First-principles data

Q: What does r2SCAN shifted to the HSE06 gap give for Na2C2 (I41/acd)?
A: The lowest photon energy with direct absorption coefficient α_dir ≥ 1 μm⁻¹ is 5.17 eV, the computed absorption edge offset above Eg is 0.49 eV, the lowest photon energy with direct absorption coefficient α_dir ≥ 10 μm⁻¹ is 5.89 eV, the α at 589 nm (direct transitions only) is 0.00 per μm and the photovoltaic efficiency limit of a 0.5 μm film from direct optical transitions is 0.0 %.

Q: What does r2SCAN meta-GGA give for InCa₄Ge₄ (C2/c)?
A: The 11 component of the elastic stiffness tensor in Voigt notation is 98.6 GPa, the 12 component of the elastic stiffness tensor in Voigt notation is 27.8 GPa, the 13 component of the elastic stiffness tensor in Voigt notation is 24.8 GPa, the 22 component of the elastic stiffness tensor in Voigt notation is 102 GPa, the 23 component of the elastic stiffness tensor in Voigt notation is 25.7 GPa and the 33 component of the elastic stiffness tensor in Voigt notation is 101 GPa.